At the r2SCAN level, LaAu10Al2 [Fmmm, no. 69] shows a unit cell volume of 984.4 Å³ and a number of formula units Z of 4. At the r2SCAN+rVV10 level, C12H12Br3N2Sb [P-1, no. 2] shows a unit-cell volume of 756.0 Å³ and a number of atoms in the cell of 60. According to PBE, B2NP [Ima2, no. 46] has a unit cell volume of 283.6 Å³ and a number of atoms in the cell of 32. At the r2SCAN+D4 level, AlInN2 [P-4m2] shows a unit cell volume of 50.76 Å³, a number of formula units Z of 1 and a volume per atom of 12.69 Å³. At the r2SCAN+SOC level, CaNi3ZnAl [P2/m, no. 10] shows a volume of the unit cell (Z = 1) of 88.46 Å³. According to r2SCAN, Hf2Ti2C3 [R-3m, no. 166] has a volume of the conventional unit cell (hexagonal axes) of 272.8 Å³, a number of formula units Z of 3 and a volume per atom of 12.99 Å³. According to r2SCAN, PtGeS [Pca2_1, no. 29] has a volume of the unit cell of 205.6 Å³ and a number of formula units Z of 4. According to r2SCAN+D3(BJ), C38H40Cl6N6O2S2 [P-1, no. 2] (remark: doubtful: the cell isn't fully relaxed) has a cell volume of 999.4 Å³ and a number of formula units Z of 1. According to r2SCAN, La2Ni2Ag [Cmmm] has a conventional cell volume of 219.6 Å³ and a number of formula units Z of 2. According to PBEsol, GaAl2N3 [Immm, no. 71] has a unit cell volume (12 atoms) of 104.0 Å³. According to r2SCAN, GdNi2B2 [I4/mmm, no. 139] has a cell volume of 121.1 Å³ and a number of formula units Z of 2. According to PBEsol, PbGe7 [Pmm2] has a unit-cell volume (8 atoms) of 198.7 Å³.